Computed values

At the r2SCAN meta-GGA level, N2 Sc3 Sn1 (P6$_{3}$/mmc) shows a minimum scandium–nitrogen bond distance d$_{min}$ of 2.19 angstrom and a minimum scandium–tin bond distance d$_{min}$ of 3.08 angstrom. According to r2SCAN+rVV10, C$_{12}$H$_{9}$BrClN$_{3}$O$_{3}$ (Cc) has a Bader volume averaged over C sites of 9.3 Å³, a Bader volume averaged over H sites of 5.9 Å³, a Bader volume averaged over O sites of 16.4 Å³, a Bader volume averaged over N sites of 10.9 Å³, a Bader volume averaged over Br sites of 32.3 Å³ and a Bader volume averaged over Cl sites of 30.1 Å³. According to r2SCAN meta-GGA, O16 Ru7 Ti1 (Immm) (at 600 K) has a lattice thermal conductivity κ$_{L}$ of 7.0 W/mK, a phonon thermal conductivity of the isotopically pure crystal of 7.0 W/mK, a κ$_{L}$ at 100 nm grain size of 4.8 W/mK, a phononic thermal diffusivity of 1.9 mm²/s, an isochoric heat capacity per unit volume of 3.61 MJ/(m³ K) and a specific-heat-weighted anharmonic phonon linewidth in percent of frequency of 3.2. According to r2SCAN meta-GGA, Al3 Mn1 (I4/mmm) has an average volume per atom of 14 Å³/atom. At the r2SCAN meta-GGA level, Ag3 Ru1 Sc10 (P6$_{3}$/mmc) shows a heat of formation of -0.3 eV atom⁻¹. According to r2SCAN meta-GGA, Ir2 La1 Ti2 (Fmmm) has an average volume per atom of 20 Å³/atom. At the r2SCAN with HSE06 band edges level, a Sb atom occupying a Ge lattice site (SbGe) in Ge1 O8 Y4 (Pnma) shows a number of unpaired electrons per defect of charge +1 of 0.00, a number of unpaired electrons per defect of charge 0 of 1 and a number of unpaired electrons per defect of charge -1 of 0.00. At the r2SCAN+rVV10 level, CsSmTiS4 (P21/m) shows a magnitude of C$_{Q}$(Ti) of 18.8 MHz and a Ti NQR frequency ν$_{NQR}$ (highest line) of 3.88 MHz. At the r2SCAN+rVV10 level, CsRbSiTe2S (C2/m) shows an n-type DOS effective mass of 1.2 m_e, a CB effective density of states at 300 K of 3.1e+19 per cm³, an energy separation between the two lowest conduction bands of 0.34 eV, a m$_{h}$ of 1.7 m_e, a hole density-of-states effective mass of 1.9 m_e and a N$_{V}$ (300 K) of 6.5e+19 per cm³. At the r2SCAN meta-GGA level, Al1 Co4 Ge3 Y2 (P$\bar{4}$m2) shows a maximum spin moment within an atomic sphere of 1.30 Bohr magnetons. According to r2SCAN meta-GGA, As5 B1 Ga2 In2 (R3m) (-1.5% biaxial strain in the (0001) plane) has a lattice strain perpendicular to the (0001) planes of 0.721 %. At the r2SCAN+rVV10 level, Rb2Li2PaTe4 (C2/m) shows a m$_{e}$* of 7.40 m_e. At the r2SCAN+SOC level, C1 Ti1 Zr1 (C2/m) shows an average volume per atom of 15 Å³/atom. At the r2SCAN+U level, Cr1 In1 O6 U1 (P$\bar{3}$1c) shows a minimum chromium–oxygen bond distance d$_{min}$ of 1.99 angstrom, a minimum uranium–oxygen bond distance d$_{min}$ of 2.10 angstrom and a minimum indium–oxygen bond distance d$_{min}$ of 2.15 angstrom. At the r2SCAN meta-GGA level, silver containing dissolved sodium at 800 kelvin shows a free energy of grain boundary segregation of -0.277 eV, a lowest site segregation energy ΔE$_{seg}$ of -0.373 eV and a solute relaxation volume of 3.81 Å³. According to rev-vdW-DF2, C2 Hg1 N2 O2 (C2/m) has a m$_{e}$* of 2.26 m_e. According to r2SCAN + spin-orbit coupling, Ag1 Ba1 Bi1 (P6$_{3}$/mmc) (remark: The undoped crystal's own electrons and holes change the coefficient by 10 μV/K or more up to 10¹⁹ per cm³ at 300 K, up to 10¹⁹ at 600 K and up to 10²⁰ at 900 K, and the second set's often at heavier doping and lower temperature too. Those values, of which some even have their sign reversed, hang on the overlap, and on giving electrons and holes the same relaxation time. r2SCAN can close a real gap) has an intrinsic S$_{aa}$(300 K) of -23 μV K⁻¹, an intrinsic S$_{aa}$(600 K) of -48 μV K⁻¹, an intrinsic S$_{aa}$(900 K) of -57 μV K⁻¹, an undoped thermopower at 300 K with ∇T along c of -20 μV K⁻¹, an undoped thermopower at 600 K with ∇T along c of -36 μV K⁻¹ and an undoped thermopower at 900 K with ∇T along c of -18 μV K⁻¹. According to r2SCAN+U, CsCuGaF6 (Imma) has a magnitude of C$_{Q}$(Cu) of 158 MHz, a Cu NQR frequency ν$_{NQR}$ (highest line) of 78.8 MHz, an electric field gradient V$_{zz}$ at Ga of 5.41 ×10²¹ V/m², a gallium electric field gradient (EFG) asymmetry parameter of 0.06, a magnitude of C$_{Q}$(Ga) of 22.4 MHz and a Ga NQR frequency ν$_{NQR}$ (highest line) of 11.2 MHz. At the r2SCAN meta-GGA level, RbPt4O8 (R-3m) shows an electric field gradient V$_{zz}$ at Rb of -3.36 ×10²¹ V/m², a rubidium electric field gradient (EFG) asymmetry parameter of 0.00, a magnitude of C$_{Q}$(Rb) of 10.8 MHz and a Rb NQR frequency ν$_{NQR}$ (highest line) of 5.42 MHz. According to HSE06 with spin-orbit coupling where it matters, at 300 K, ordered Mg$_{0.25}$Cd$_{0.25}$Zn$_{0.5}$Te (Cm) (carriers: both) has an electron density-of-states effective mass (HSE06) of 0.13 m_e and a m*$_{DOS}$,h (HSE06) of 0.53 m_e. According to r2SCAN meta-GGA, hole self-trapping in orthorhombic ZnAs (remark: no self-trapped carrier was found) has a polaron binding energy of 0.00 eV. According to r2SCAN meta-GGA, Cs2RbMgF5 (Immm) has a Bader volume averaged over Cs sites of 32.9 Å³, a Bader volume averaged over Rb sites of 26.8 Å³, a Bader volume averaged over Mg sites of 4.6 Å³ and a Bader volume averaged over F sites of 15.7 Å³. According to r2SCAN+rVV10, Nd1 Se2 (P2$_{1}$/c) has an average volume per atom of 25 Å³/atom. According to r2SCAN+U, F5 Mo1 Zn1 (P2$_{1}$/c) has a magnetic moment at the Mo site of 1.71 Bohr magnetons. At the r2SCAN meta-GGA level, Ba3Ga3NbSi2O14 (P321) (at 300 K) shows a median free path ℓ of the phonons that carry heat of 35 nm, a median phonon group velocity (heat-carrying modes) of 2.6 km/s and a τ$_{median}$ of heat-conducting phonons of 13 ps. At the r2SCAN with HSE06 band edges level, an Er atom occupying a Pr lattice site (ErPr) in cuspidine-type Pr$_{4}$Ga$_{2}$O$_{9}$ (site 4e at 0.47 0.59 0.19) shows an emission FWHM at 300 K for electron capture in charge state +1 of 0.67 eV. According to r2SCAN+rVV10 with HSE06 band edges, an O atom occupying a F lattice site (OF) in B1 F13 Sn5 (P2$_{1}$/c) (site 4e at 0.36 0.64 0.61, in the growth that favours it most) has a defect formation energy at mid-gap of 0.19 eV. According to r2SCAN meta-GGA, In1 Sr1 Zn1 (Pnma) has an average volume per atom of 26 Å³/atom. According to r2SCAN+rVV10, RbK2Np3S8 (Cm) has a saturation magnetisation μ_0M_s of 0.21 T. According to r2SCAN+rVV10, P21/c Pb2O3(100) on P4mm BaTiO3(110) has a work per unit area to separate the interface into two free surfaces of 0.883 J/m^2, a shortest interatomic distance across the interface of 2.56 angstrom and an interface dipole of 0.393 eV. At the r2SCAN+rVV10 level, the C$_{2}$H$_{3}$KS$_{3}$(001) surface (P2$_{1}$/c) (S termination above H) shows a surface energy of 0.2 J/m^2. At the r2SCAN meta-GGA level, As2 Nb3 (P4/m) shows an average volume per atom of 17 Å³/atom.